Calculated properties

According to r2SCAN, KScO$_{2}$ (R$\bar{3}$m, no. 166) has a m$_{e}$* of 0.83 m_0. At the TASK level, Bi$_{2}$S$_{2}$Se (Immm, no. 71) shows a m$_{e}$* of 0.21 m_0. At the r2SCAN level, Rb$_{2}$TiOs$_{3}$O$_{12}$ (C2, no. 5) shows a m$_{e}$* of 1.90 m_0. According to r2SCAN, BaMgTaN$_{3}$ (Cmcm, no. 63) has a m$_{e}$* of 0.47 m_0.